According to r2SCAN + SOC, FePd4Cu3 [P4/mmm] has a μ₀M_spin of 0.45 T.
At the r2SCAN + SOC level, Co8Al [I4/mmm] shows a μ₀M_spin of 1.61 T.
At the r2SCAN + SOC level, L12-ordered NiPd3 shows a μ₀M_spin of 0.41 T.
According to r2SCAN + SOC, VCr3Pt12 [P4/mmm] has a μ₀M_spin of 0.51 T.
At the r2SCAN + SOC level, LaCo2Zn [Pmma] shows a μ₀M_spin of 0.49 T.
Experimentally, Ni0.6Co0.4 (alloy, fcc, Fm-3m) has a saturation magnetisation of 1.16 T. At the r2SCAN + SOC level, Co2Ni3 [Fdd2] shows a μ₀M_spin of 1.30 T.
At the r2SCAN + SOC level, Ta2MoCo [P4/mmm] shows a μ₀M_spin of 0.23 T.
According to r2SCAN + SOC, HfTaFe4 [F-43m] has a μ₀M_spin of 1.03 T.
At the r2SCAN + SOC level, ScCoAs2 [P4/nmm] shows a μ₀M_spin of 0.11 T.
At the r2SCAN + SOC level, BaMnGe2Cl8 [P-1] shows a μ₀M_spin of 0.18 T.
At the r2SCAN + SOC level, Pd15PtCu4 [P4/mmm] shows a μ₀M_spin of 0.10 T.
At the r2SCAN + SOC level, CrMnRhGa [F-43m] shows a μ₀M_spin of 0.22 T.
According to r2SCAN + SOC, MnPd2Au [P4/mmm] has a μ₀M_spin of 0.85 T.
According to r2SCAN + SOC, PbMn2SnO6 [R3] has a μ₀M_spin of 0.76 T.
According to r2SCAN + SOC, V7Al [R-3m] has a μ₀M_spin of 0.07 T.
At the r2SCAN + SOC level, ZrMn2Si2 [I4/mmm] shows a μ₀M_spin of 0.71 T.